compound	symmetry	theory	result
tetragonal KIn2CSb	P4mm	PET-OMat-S (machine-learned potential)	volume of the unit cell 143.5 Å³; number of formula units Z 1
orthorhombic MgZn3O4	Pmc21	rigid-ion Morse (force field)	volume of the unit cell 187.8 Å³; number of formula units Z 2
AgGaSi5	P4/mmm	HISS+SOC	volume of the unit cell (Z = 1) 116.8 Å³
hexagonal BaLa	P-6m2	r2SCAN	volume of the unit cell 94.55 Å³; number of atoms in the cell 2
hexagonal PbAl2O4	P6322	B1WC	volume of the unit cell 194.4 Å³; number of atoms in the cell 14
monoclinic PrY11In12S36	Pm	HSE06+D3	volume of the unit cell (60 atoms) 1582 Å³; volume per atom 26.36 Å³
CsNaInBi	R3m	PET-OMat-S (machine-learned potential)	volume of the unit cell (hexagonal axes, Z = 3) 527.7 Å³
rhombohedral CBiO3	R-3m	r²SCAN+D3(BJ)	volume of the unit cell (hexagonal axes) 403.6 Å³; number of atoms in the cell 30